{"formula": "lanthanum silver sulfide (LaAg₅S₄)", "sg": "C2/m", "xc": "DFT-r2SCAN", "volume of the unit cell [Å³]": 444.6, "number of atoms in the cell": 20}
{"formula": "ZnS", "sg": "R-3m", "xc": "rVV10", "unit cell volume (hexagonal axes) [Å³]": 250.0, "number of formula units Z": 6}
{"formula": "LaTlSTe", "sg": "R3m", "xc": "PET-OMat-S (machine-learned potential)", "volume of the unit cell (hexagonal axes) [Å³]": 410.3, "number of formula units Z": 3}
{"formula": "intermetallic PtCoAl₄", "sg": "I422", "xc": "EAM (force field)", "remark": "doubtful: it relaxed to a cell whose proportions differ from the given one's by over 8%", "cell volume V [Å³]": 194.6, "number of atoms in the cell": 12, "volume per atom [Å³]": 16.21}
{"formula": "Nb₄Rh₄SbAs₃", "sg": "P-43m", "xc": "DFT-PBEsol", "cell volume V [Å³]": 213.9, "number of formula units Z": 1, "volume per atom [Å³]": 17.83}
{"formula": "lead germanide (PbGe)", "sg": "I-4m2", "xc": "PET-MAD-S 1.6 (machine-learned potential)", "volume of the unit cell [Å³]": 104.0, "number of formula units Z": 2}
{"formula": "LiAgCuMg₄In₂AlS₁₀", "sg": "P2₁", "xc": "DFT-r2SCAN", "unit cell volume (40 atoms) [Å³]": 884.0}
{"formula": "cesium beryllium manganese chloride (CsBe₂MnCl₈)", "sg": "P-1", "xc": "r2SCAN+U+rVV10", "conventional cell volume [Å³]": 282.0, "number of atoms in the cell": 12}
{"formula": "indium aluminum arsenide (In₂AlAs₃)", "sg": "P6₃mc", "xc": "DFT-r2SCAN", "cell volume V (12 atoms) [Å³]": 318.3}
{"formula": "Sn₃S₂Se", "sg": "P-3m1", "xc": "MACE-MPA-0 (machine-learned potential)", "cell volume (Z = 1) [Å³]": 156.0, "volume per atom [Å³]": 26.00}
{"formula": "LiTlCuBr4", "sg": "P-1", "xc": "r2SCAN+U+rVV10", "volume of the conventional unit cell (Z = 2) [Å³]": 396.9}
{"formula": "barium strontium bismuth oxide (Ba₂Sr₄Bi₃O₂)", "sg": "I4/mmm", "xc": "DFT-PBEsol", "unit cell volume [Å³]": 699.5, "number of atoms in the cell": 22, "volume per atom [Å³]": 31.80}
{"formula": "Y4TeS3", "sg": "Cmmm", "xc": "DFT-PBEsol", "unit cell volume [Å³]": 357.4, "number of atoms in the cell": 16, "volume per atom [Å³]": 22.34}
{"formula": "MnGeO3", "sg": "C2/c", "xc": "r2SCAN+U+rVV10", "conventional cell volume (40 atoms) [Å³]": 471.6}
{"formula": "La₂AsS", "sg": "P4/mmm", "xc": "r2SCAN+D3(BJ)", "unit cell volume [Å³]": 109.2, "number of formula units Z": 1}
{"formula": "MgO (magnesium oxide)", "sg": "Fm-3m", "xc": "CHGNet 0.3.0 (machine-learned potential)", "cell volume V [Å³]": 77.13, "number of formula units Z": 4, "volume per atom [Å³]": 9.641}
{"formula": "HfSn₂S₂Se₄", "sg": "C2/m", "xc": "r2SCAN+D3(BJ)", "unit cell volume [Å³]": 453.7, "number of formula units Z": 2}
{"formula": "B₇As₃Bi₄", "sg": "R3m", "xc": "DFT-r2SCAN", "volume of the unit cell (hexagonal axes, 42 atoms) [Å³]": 739.6}
{"formula": "gallium tin oxide (GaSnO₃)", "sg": "P-31m", "xc": "r2SCAN+D3(BJ)", "conventional cell volume (Z = 2) [Å³]": 146.5, "volume per atom [Å³]": 14.65}
{"formula": "Sc2Se2Te", "sg": "Immm", "xc": "DFT-PBEsol", "unit-cell volume (10 atoms) [Å³]": 258.0, "volume per atom [Å³]": 25.80}
{"formula": "NbMo₃S₇Se", "sg": "Cm", "xc": "r2SCAN+D3(BJ)", "unit cell volume (24 atoms) [Å³]": 444.5, "volume per atom [Å³]": 18.52}
{"formula": "CsBH4", "sg": "F-43m", "xc": "PET-MAD-S 1.6 (machine-learned potential)", "unit cell volume [Å³]": 395.3, "number of formula units Z": 4}
{"formula": "cesium sodium bismuth fluoride (Cs₂NaBiF₆)", "sg": "Fm-3m", "xc": "optB88-vdW", "unit cell volume [Å³]": 773.8, "number of atoms in the cell": 40}
{"formula": "rutile nickel fluoride", "xc": "PET-OMat-S (machine-learned potential)", "unit cell volume [Å³]": 69.05, "number of formula units Z": 2}
{"formula": "ordered Sn₀.₁₂₅Ge₀.₁₂₅Si₀.₇₅", "sg": "P-42m", "xc": "DFT-PBE", "unit cell volume (8 atoms) [Å³]": 180.0}
{"formula": "LaBrClF", "sg": "R3m", "xc": "r2SCAN+rVV10", "unit cell volume (hexagonal axes) [Å³]": 304.0, "number of formula units Z": 3, "volume per atom [Å³]": 25.33}
{"formula": "C8H18Cl3O5Pr", "sg": "P-1", "xc": "r2SCAN+rVV10", "unit cell volume (Z = 2) [Å³]": 693.0}
{"formula": "MgInIBrCl", "sg": "Pmmm", "xc": "DFT-PBEsol", "cell volume (5 atoms) [Å³]": 147.1}
{"formula": "lanthanum lutetium aluminum oxide (LaLuAl₂O₆)", "sg": "R32", "xc": "r2SCAN+D3(BJ)-ATM", "volume of the conventional unit cell (hexagonal axes, Z = 3) [Å³]": 311.4}
{"formula": "Hf₅P₅O₂", "sg": "C2/m", "xc": "AM05", "unit cell volume [Å³]": 385.9, "number of atoms in the cell": 24}
{"formula": "zinc-blende SiGe", "sg": "F-43m", "xc": "DFT-PBE", "unit-cell volume [Å³]": 175.6, "number of formula units Z": 4}
{"formula": "CdB₂I₈", "sg": "P-3m1", "xc": "SevenNet-l3i5+D3(BJ) (machine-learned potential)", "remark": "doubtful: it relaxed to a cell whose proportions differ from the given one's by over 8%", "volume of the unit cell (11 atoms) [Å³]": 428.6, "volume per atom [Å³]": 38.96}